Compound & Space group & Theory & Result \\
\hline
PdRhF6 & R-3 & r2SCAN & in-plane (ab) hole effective mass 4.2 m_e; hole effective mass along the c axis 3.5 m_e \\
NaCrCl4 & C2/c & r2SCAN+U+rVV10 & hole effective mass at 18° from the a* axis 5.6 m_e; hole effective mass perpendicular to that direction 2.7 m_e \\
C6H6CoNO3P & #2 & r2SCAN+rVV10 & hole effective mass m$_h$* at 16° from [010] 6.1 m_e; m$_h$ at 10° to [100] 35 m_e \\
SrGdCuTeSe2 & Cmcm & r2SCAN+rVV10 & a-axis hole mass m$_h$,a 0.25 m_e; hole effective mass along the c axis 1.1 m_e; hole eff. mass (b direction) 11 m_e \\
Hg1 I4 K2 Pb1 & C2/m, No. 12 & r2SCAN+rVV10 & valence-band hole effective mass at an angle of 2° to c 1.2 m_e; hole eff. mass (b direction) 3.6 m_e; hole effective mass at 2° from the a* axis 11 m_e \\
Br2 I4 Nb1 Tl2 & C2/m, No. 12 & r2SCAN+rVV10 & m$_h$ at 11° to [100] 1.7 m_e; hole eff. mass (b direction) 2.8 m_e; hole mass 11° off the ab-plane normal 4.8 m_e \\
monoclinic CoGeO$_3$ & - & r2SCAN+U & hole effective mass along the c axis 3.6 m_e \\
Ca2ScSbO6 & P21/m & r2SCAN & hole eff. mass (b direction) 0.52 m_e; hole mass 12° off the ab-plane normal 9.4 m_e; m$_h$ at 12° to [100] 40 m_e \\
Tl2Mn2VSe4 & C2/m & r2SCAN & hole eff. mass (b direction) 2.0 m_e; hole mass 8° off the ab-plane normal 9.9 m_e; m$_h$ at 8° to [100] 26 m_e \\
Cd2 S1 Te1 & P-4m2, No. 115 & r2SCAN+rVV10 & in-plane (ab) hole effective mass 0.47 m_e; hole effective mass along the c axis 0.92 m_e \\
RbPSe3 & P3121 & r2SCAN+rVV10 & in-plane (ab) hole effective mass 1.3 m_e \\
K2BaCdAs2 & Pmc21 & r2SCAN+rVV10 & a-axis hole mass m$_h$,a 0.54 m_e; hole effective mass along the c axis 0.98 m_e; hole eff. mass (b direction) 18 m_e \\